formula, space group, case, method, remark, result, lab value
lutetium carbodiimide (Lu2(CN2)3), R-3c, at 300 K, r2SCAN meta-GGA, -, cubic anharmonicity of the forces at classical thermal amplitudes as a percentage of the harmonic term 15, -
Ag2TaNb5O16, P1, -, DFT (PBEsol), -, polycrystalline shear wave velocity 2.633 km s⁻¹; Debye temperature ΘD from the average sound velocity 381.2 K, -
Sr2MnO2Cl2, I4/mmm, -, HSE06 hybrid DFT, -, net spin moment 0.71 Bohr magnetons per atom, -
hexagonal copper(II) selenide, -, -, r2SCAN meta-GGA, -, CIE L* 63; CIELAB a* -13; CIELAB b* 16; C* (CIELAB color) 21, -
B2 TiTc, -, -, r2SCAN meta-GGA, -, superconducting Tc for a Coulomb pseudopotential of 0.10 1.7 K; superconducting Tc for a Coulomb pseudopotential of 0.16 0.37 K, -
ilmenite-type calcium stannate (0001)/hexagonal molybdenum disulfide (0001), -, -, r2SCAN+rVV10, -, separation work 0.457 J/m²; shortest nearest-neighbor distance across the interface 3.09 angstrom; interfacial dipole energy -0.755 eV, -
YCu4P3, P4/mmm, -, r2SCAN meta-GGA, -, average Bader charge of Y 1.75 e; average Bader charge of Cu 0.23 e; average Bader charge of P -0.89 e, -
Sc2Rh5ZnGe2, P4/mbm, -, r2SCAN meta-GGA, -, average Bader charge of Sc 1.67 e; average Bader charge of Rh -0.76 e; average Bader charge of Zn 0.29 e; average Bader charge of Ge 0.09 e, -
BeZnGe2As4, I-42m, -, r2SCAN+SOC, doubtful: it includes the strain energy of another functional's geometry, formation energy from the elements -0.23 eV atom⁻¹, -
Cs2Te3, Cmc2_1, "Te vacancy, site 8b at 0.25 0.33 0.85", HSE06 hybrid DFT, -, trap level Et − Ev (+/2+) 0.28 eV; trap depth Ec − Et (+/2+) 0.89 eV; trap level Et − Ev (0/+) 0.42 eV; trap depth Ec − Et (0/+) 0.75 eV, -
Sc3Ru3GeAs2, P-62m, -, r2SCAN meta-GGA, -, electronic density of states at the Fermi level N(EF) 0.27 per eV per atom, -
Pb2O3, R-3, -, HSE06 hybrid DFT, -, calculated VBM–CBM gap 2.01 eV, -
SrSn2As2, R-3m, -, DFT (PBEsol), -, shear modulus 32 GPa; modulus of elasticity in tension 79 GPa, -
Cs2RbSb2Cl9, P-3m1, -, r2SCAN+rVV10, -, band-gap shift per unit pressure -84.7 meV/GPa; calculated ∂Eg/∂(ln V) 1.34 eV; calculated direct-gap volume deformation potential aV 2.05 eV; modulus of hydrostatic compression 15.8 GPa, -
β-gallium(III) oxide, C2/m, Al dopant on a Ga site paired with the O vacancy, HSE06 hybrid DFT, Al_Ga–v_O(+2) has rearranged away from the named sites, complex binding energy for Al_Ga^0 + V_O^2+ ⇌ (Al_Ga-V_O)^2+ (positive = bound) 0.04 eV, -
Co3Ni3Pt, P6_3/m, -, r2SCAN meta-GGA, -, total DOS at the Fermi energy calculated with SOC 0.89 per eV per atom; atomisation energy per atom including spin-orbit effects 4.70 eV atom⁻¹, -
Y3ScO6, Cmc21, "(110) surface, ending in O over YO, from the bulk band edges", HSE06 hybrid DFT, -, conduction band minimum below the vacuum level 0.70 eV, -
diamond cubic tin, -, -, r2SCAN meta-GGA, -, vibrational Helmholtz free energy at 50 K 21 meV per atom; vibrational Helmholtz free energy at 100 K 14 meV per atom; vibrational Helmholtz free energy at 200 K -14 meV per atom; vibrational Helmholtz free energy at 298 K -53 meV per atom; vibrational Helmholtz free energy at 600 K -217 meV per atom; vibrational Helmholtz free energy at 1000 K -494 meV per atom, -
chalcopyrite zinc silicon arsenide, I-42d, -, HSE06 hybrid DFT, -, calculated VBM–CBM gap 1.75 eV, "band gap = 1.7 eV (chalcopyrite, 300 K, direct)"
Hf3O3N2, Cm, -, r2SCAN meta-GGA, -, electron polaron coupling constant α 2.45; stabilisation energy of the electron polaron 206 meV; αh 2.98; binding energy E_pol of a hole polaron 253 meV; average longitudinal optical (LO) phonon energy 83 meV, -
Na3CeAc2Se6, C2/m, -, r2SCAN+rVV10, -, E_above_hull 5 meV per atom; E_coh 4.61 eV atom⁻¹; density ρ 5.40 g/cm^3; formation energy per atom including spin-orbit coupling -1.976 eV atom⁻¹, -
GeSiC, Imm2, -, HSE06 hybrid DFT, -, wavenumber of the lowest-lying optical phonon at the Brillouin zone centre (negative if imaginary) 133.5 cm⁻¹, -
KCaScBr6, P-31c, -, r2SCAN+rVV10, -, electric field gradient Vzz at Br 10.7 ×10²¹ V/m²; electric field gradient asymmetry η at the bromine nucleus 0.80; modulus of the bromine nuclear quadrupole coupling e²Qq/h 79.9 MHz; position of the highest-frequency peak in the bromine NQR spectrum 44.0 MHz, -
C16H20MnN6O8, P-1, -, r2SCAN+rVV10 shifted to the HSE06 gap, -, absorption threshold for vertical transitions at α = 1 μm⁻¹ 3.78 eV; calculated offset of the absorption onset above the band gap 0.97 eV; absorption threshold for vertical transitions at α = 10 μm⁻¹ 4.14 eV; absorption coefficient at 589 nm from direct transitions 0.00 per μm; ideal solar cell efficiency for a 0.5 μm thick absorber with direct absorption only 0.9 %, -